At the HSE06 level, a complex of an indium vacancy defect and a magnesium dopant on an indium site in cubic indium(III) oxide (remark: Mg_In–v_In(+2) can rearrange into a lower defect; the host may rearrange around Mg_In–v_In(+2); the host may rearrange around Mg_In–v_In(+1)) shows a (2+/1+) charge transition level above the VBM of 0.48 eV and a (2+/1+) charge transition level below the CBM of 2.13 eV.
According to r²SCAN+rVV10 with HSE06 band edges, the Ag₂SO₄ (011)/SnO₂ (100) heterointerface has a VBO (Ag₂SO₄ relative to SnO₂) of 1.25 eV and a CBO (Ag₂SO₄ relative to SnO₂) of 1.56 eV.
According to r²SCAN+rVV10, magnesium tin fluoride (MgSnF₄) (C2, no. 5) has an E_f of -3.11 eV/atom.
At the r2SCAN level, lead copper oxide (PbCu₂O₂) (C2/c, no. 15) shows a mass per unit volume of 8.09 g/cc, a formation energy with respect to competing phases of 15 meV per atom and an energy of cohesion of 4.05 eV/atom.
At the r2SCAN level, Ba2YPdO6 (Fm-3m) shows a minimum Pd–O interatomic distance of 1.97 Å, a minimum Y–O interatomic distance of 2.20 Å and a minimum Ba–O interatomic distance of 2.95 Å.
At the r²SCAN+rVV10 level, calcium osmium iodide (Ca₂Os₂I) (P6₃/mmc, no. 194) shows an ε2 at 3 eV excluding the intraband (Drude) term of 5.1 and an ε2 at 5 eV excluding the intraband (Drude) term of 7.9.
According to PBEsol, the intermetallic MgYTl(101̄0) surface (P6̄2m, no. 189) (film 12.9 angstroms in thickness) has a surface formation energy of 1.28 J m-2.
According to r²SCAN+rVV10, Os (0001) on CuAlO₂ (011̄2) (delafossite type) (remark: this method failed a lab check: a work of adhesion's change between two substrates) has a work of separation (WoS) of 1.56 J m-2, a work of adhesion (lesser of the work of separation and twice the metal surface energy) of 1.56 J m-2 and a wetting angle θ of 125 deg.
At the HSE06+D3(BJ) level, C₄Cl₃CoO₄Ge (R3, no. 146) (at a pressure of 1.5 GPa) shows an electron effective mass of 1.88 m_0.
According to HSE06, lithium aluminum osmium oxide (Li₄AlOsO₆) (C2, no. 5) has a calculated minimum direct band gap of 2.90 eV.
According to r2SCAN, AgGaO(SO4) (C2/c) has an electron effective mass of 0.42 m_0.
At the r2SCAN level, intermetallic VNiPt₆ (P4/mmm, no. 123) shows a N(EF) of 1.00 per eV per atom.
According to r2SCAN, intermetallic Y₃In (P6₃/mmc, no. 194) has a CIE L* of 75, an a* value of 1, a color parameter b* of 6 and a chroma C* of 6.
According to PBEsol, the intermetallic Mg₃Ag(111) surface (Pm3̄m, no. 221) has a surface formation energy of 0.70 J m-2.
At the r²SCAN + spin-orbit coupling level, strontium platinum oxide (SrPtO₃) (P6₃mc, no. 186) shows a spin splitting ΔEVB of 0.00 meV and a conduction-band spin splitting of 0.00 meV.
According to r2SCAN, V₂CSb (P6₃/mmc, no. 194) has a largest on-site spin moment (sphere-integrated) of 0.69 Bohr magnetons.
According to HSE06, a tellurium vacancy defect in ordered MgTe₀.₅Se₀.₅ (P3m1, no. 156) (remark: further charges may be stable) has a (2+/0) charge transition level above the VBM of 1.33 eV and a (2+/0) charge transition level below the CBM of 1.33 eV.
At the r²SCAN+DMFT at 600 K with a fixed double counting, paramagnetic level, zirconium titanium carbide (ZrTiC) (Pmmn, no. 59) (double counting: fixed, bands: r2scan, kelvin: 600) shows a band gap of the paramagnetic state from DMFT of 0.0 eV, a DFT+DMFT mass enhancement factor of 1.11, a DMFT electronic specific heat coefficient per formula unit of 1.9 mJ/(mol K²), a largest dynamically screened local magnetic moment along a single axis in the paramagnetic phase (DMFT) of 0.09 Bohr magnetons and a largest equal-time local moment ⟨m_z²⟩^(1/2) from dynamical mean-field theory (DMFT) of 1.55 Bohr magnetons.
According to PBEsol, cadmium lead selenide (CdPb₅Se₆) (C2/m, no. 12) (remark: doubtful) has a low-frequency dielectric constant of 108.0.
According to r2SCAN, Mg₃BeS₂Se₂ (R3m, no. 160) has a volume of 22.2 Å³ per atom.
According to r²SCAN with HSE06's shift, melt-quenched amorphous In₁₂Sb₄₀Se₂₁Te₂₇ (remark: a learned potential made the glass) has a n (λ = 1550 nm) of 4.683.
At the r2SCAN level, magnesium ruthenium rhodium antimonide (MgRuRhSb) (F4̄3m, no. 216) shows a Ru 4d contribution to N(EF) in states per eV per Ru atom of 0.75, a Rh 4d contribution to N(EF) in states per eV per Rh atom of 0.53, a Sb 5s contribution to N(EF) in states per eV per Sb atom of 0.044 and a Sb 5p contribution to N(EF) in states per eV per Sb atom of 0.20.
At the r²SCAN shifted to the HSE06 gap + spin-orbit coupling level, intermetallic Fr₄CdBi₂ (R3̄m, no. 166) shows a calculated absorption onset relative to the band gap of 0.63 eV, a direct-transition absorption onset at α = 10 × 10⁴ cm⁻¹ of 1.60 eV, a direct optical absorption coefficient α at λ = 589 nm of 22 per μm and a limiting efficiency of a 0.5-micrometre-thick solar cell based on the direct absorption spectrum of 6.9 %.
According to r2SCAN, intermetallic HfCo₅ (F4̄3m, no. 216) has a saturation magnetisation μ_0M_s of 1.21 T and a P(EF) of -53 %.
At the r²SCAN with HSE06 band edges level, a nitrogen vacancy defect in barium magnesium titanium nitride (BaMg₃TiN₄) (Cm, no. 8) (2a site at (0.62, 0, 0.37)) (remark: further charges may be stable) shows a zero-phonon energy for electron capture at a centre of charge +2 of 1.89 eV, a relaxation energy for electron capture in charge state +2 of 0.55 eV, a ⟨ħω⟩ (e⁻ capture, initial q = +2) of 49 meV, a lower-bound estimate of the Huang–Rhys parameter S for electron trapping in charge state +2 of 11.3, a classical ΔEb for nonradiative electron capture at charge +2 of 0.82 eV and a peak photon energy emitted if electron capture by the +2 charge state is radiative of 1.34 eV.
At the r2SCAN level, indium gallium vanadium antimonide (InGa₃VSb₅) (R3m, no. 160) shows a volume of 30.4 Å³ per atom.
According to r2SCAN, strontium lanthanum ruthenium oxide (Sr₂LaRuO₆) (P2₁/c, no. 14) (remark: without LO-TO splitting) has a highest phonon wavenumber at q = 0 (without LO–TO splitting) of 714 cm^-1.
At the HSE06 + spin-orbit coupling level, electron carriers in ordered GeSe₀.₂₅S₀.₇₅ (Pm, no. 6) shows a thermopower at 900 K for a doping level of 1e+18 cm⁻³ of -568 uV/K, a thermopower at 900 K for a doping level of 1e+19 cm⁻³ of -401 uV/K, a thermopower at 900 K for a doping level of 1e+20 cm⁻³ of -214 uV/K and a thermopower at 900 K for a doping level of 1e+21 cm⁻³ of -100 uV/K.
At the HSE06 level, C on N's site in SrBe2N2 (I4/mcm) shows a (1+/0) charge transition level above the VBM of 0.62 eV, a (1+/0) charge transition level below the CBM of 2.44 eV, a (0/1−) charge transition level above the VBM of 1.81 eV and a (0/1−) charge transition level below the CBM of 1.25 eV.
According to r²SCAN+rVV10, Cs5SbO (Immm) has an avg. Bader vol. (Cs) of 40.4 Å^3, an avg. Bader vol. (Sb) of 71.1 Å^3 and an avg. Bader vol. (O) of 18.6 Å^3.
According to r2SCAN, Cu₂SBr₂ (C2/m, no. 12) has an unscreened Drude plasma energy of 1.47 eV, a smallest principal Drude plasma energy ħω_p of 1.11 eV, a position of the lowest plasmon resonance of 16.95 eV, a solar absorptance αs (opaque) of 77 %, a fraction of daylight transmitted by a 10-nm-thick film of 87 % and a bandwidth of hyperbolic dispersion of 0.16 eV.
According to HSE06 + spin-orbit coupling, silver zinc gallium selenide (AgZn₂GaSe₄) (Pm, no. 6) has a Seebeck coeff. (intrinsic, 3rd most conductive direction, 300 K) of -830 uV/K, a Seebeck coeff. (intrinsic, 3rd most conductive direction, 600 K) of -441 uV/K and a Seebeck coeff. (intrinsic, 3rd most conductive direction, 900 K) of -310 uV/K.